Calculated properties

Task: estimate the DFT (r2SCAN) result for orthorhombic Pt2Al (Pnma, No. 62) (calculated at 600 K) (remark: metallic, and in good metals electrons carry most of the heat; the lattice part leaves out scattering by electrons, so may be too high).
Answer: κph ∥ a 1.4 W/(m·K), LTC along the b-axis 1.4 W/(m·K) and c-axis lattice thermal conductivity 0.99 W/(m·K)

Task: estimate the DFT (r2SCAN) result for orthorhombic NiCu3 (Cmmm, No. 65).
Answer: principal component of the electric field gradient at the nickel site -3.94 ×10²¹ V/m², quadrupole asymmetry parameter for nickel 0.27, modulus of the nickel nuclear quadrupole coupling e²Qq/h 15.4 MHz and highest-frequency Ni NQR line 7.82 MHz

Task: estimate the r2SCAN+rVV10 result for monoclinic C15H11NO2 (P21, No. 4).
Answer: V/N 9.5 A^3/atom

Q: What does hybrid DFT (HSE06) give for triclinic Ac2AuIrO8 (P-1, No. 2)?
A: The theoretical energy gap is 1.04 eV.

Q: What does DFT-PBEsol give for the (001) orthorhombic KTlS surface (Pnma, No. 62)?
A: The surface energy per unit area is 0.22 J/m^2.

Q: What does r2SCAN + spin-orbit coupling give for orthorhombic BaSrSn (Pnma, No. 62) (remark: The undoped crystal's own electrons and holes change the coefficient by 10 μV/K or more up to 10¹⁹ per cm³ at 600 K and up to 10²⁰ at 900 K, and the second set's often at heavier doping and lower temperature too. Those values, of which some even have their sign reversed, hang on the gap, and on giving electrons and holes the same relaxation time. r2SCAN usually makes a gap too narrow. HSE06 gives these bands a gap of 0.33 eV)?
A: The S (undoped, 300 K) is -85 uV/K, the S (undoped, 600 K) is -73 uV/K and the S (undoped, 900 K) is -79 uV/K.

Q: What does HSE06 + spin-orbit coupling give for mobile holes (h⁺) in cubic bismuth silicon oxide (Bi12SiO20) (I23, No. 197)?
A: The Seebeck coefficient at 600 K and a carrier concentration of 1e+18 cm⁻³ is 713 uV/K, the Seebeck coefficient at 600 K and a carrier concentration of 1e+19 cm⁻³ is 515 uV/K, the Seebeck coefficient at 600 K and a carrier concentration of 1e+20 cm⁻³ is 319 uV/K and the Seebeck coefficient at 600 K and a carrier concentration of 1e+21 cm⁻³ is 139 uV/K.

Task: estimate the r2SCAN+U result for orthorhombic HgSc5Cr5F30 (Amm2, No. 38).
Answer: maximum atomic magnetic moment μ_max 2.40 Bohr magnetons, magnetization 0.00 T and lowest energy among non-FM spin configurations, referenced to FM -18 meV per magnetic atom

Task: estimate the DFT (r2SCAN) result for trigonal Ba2PdSn6 (P-3m1, No. 164).
Answer: modulus of elasticity in shear 21.4 GPa, Young modulus 53.2 GPa, Poisson's ratio 0.24, volumetric mass density 6.91 g cm⁻³, bulk modulus 31.9 GPa and elastic anisotropy index Aᵁ 0.38

Q: What does DFT (r2SCAN) give for monoclinic AcSBr (P21/c, No. 14)?
A: The r2SCAN Eg w/o SOC is 3.64 eV.

Task: estimate the rVV10 result for SnSi7 (P-4m2) (+1% biaxial strain in the (001) plane).
Answer: energy difference ΔE with respect to the unstrained lattice 1.897 meV atom⁻¹ and average in-plane stress (σxx + σyy)/2 (tensile > 0) 1.389 GPa

Task: estimate the DFT (r2SCAN) result for the (10-10) surface of Co3GaGe2 (P6/mmm) (ending in half a plane of CoGa over Ge).
Answer: site-projected magnetic moment of the outermost Co atoms 1.54 Bohr magnetons

Q: What does PBEsol+DMFT give for Zr2Ta3NbN2 (P4mm) (-1.6% biaxial strain in the (001) plane)?
A: The largest long-lived d-shell local moment in the paramagnetic state is 0.052 Bohr magnetons, the maximum equal-time d-shell moment is 1.717 Bohr magnetons and the quasi-particle mass in units of the bare band mass is 1.014.

Q: What does DFT (r2SCAN) give for tetragonal Mn3Rh4Sb (I4/mmm, No. 139)?
A: The net magnetization is 1.76 μ_B/atom.

Q: What does PET-OMat-S (machine-learned potential) give for orthorhombic Sc2AlP (Cmcm, No. 63)?
A: The minimum optical phonon frequency ω_min at the Γ point (imaginary modes negative) is 82.22 cm^-1.

Q: What does DFT (r2SCAN) give for Zr5Al3C7 (P3m1)?
A: The bulk modulus is 209 GPa.

Q: What does HSE06 + spin-orbit coupling give for mobile holes (h⁺) in orthorhombic dicalcium stannide?
A: The Seebeck coefficient at 600 K and a carrier concentration of 1e+18 cm⁻³ is 166 uV/K, the Seebeck coefficient at 600 K and a carrier concentration of 1e+19 cm⁻³ is 282 uV/K and the Seebeck coefficient at 600 K and a carrier concentration of 1e+20 cm⁻³ is 122 uV/K.

Q: What does DFT (r2SCAN) give for trigonal Si3BN5 (P-3, No. 147)?
A: The volumetric mass density is 2.96 g cm⁻³, the E_hull (compound itself excluded from the hull) is 54 meV atom⁻¹ and the cohesion energy is 6.15 eV/atom.

Q: What does r2SCAN+rVV10 give for monoclinic BiGa2AlSe6 (C2/c, No. 15)?
A: The B/G is 2.42, the longitudinal wave velocity is 2.44 km/s, the transverse speed of sound is 1.26 km/s, the average speed of sound is 1.41 km/s, the θD is 137 K and the minimum lattice thermal conductivity is 0.30 W/(m·K).

Q: What does DFT-PBEsol give for tetragonal TiSi3C4 (P-4m2, No. 115)?
A: The minimum optical phonon frequency ω_min at the Γ point (imaginary modes negative) is 175.2 cm^-1.

Task: estimate the PBEsol+DMFT result for orthorhombic Ca2PdNiZn (Imm2, No. 44) (at a pressure of 5 GPa).
Answer: largest long-lived d-shell local moment in the paramagnetic state 0.031 Bohr magnetons, maximum equal-time d-shell moment 0.846 Bohr magnetons and quasi-particle mass in units of the bare band mass 1.060

Q: What does DFT (r2SCAN) give for orthorhombic V5Si (Cmmm, No. 65)?
A: The heat of formation is -0.28 eV/atom.

Q: What does r2SCAN+rVV10 give for tetragonal Cs3Pb2I7 (I4/mmm, No. 139)?
A: The V/N is 50.9 A^3/atom.

Q: What does DFT (r2SCAN) give for hexagonal dihafnium selenide (Hf2Se) (P63/mmc, No. 194)?
A: The heat of formation is -0.93 eV/atom.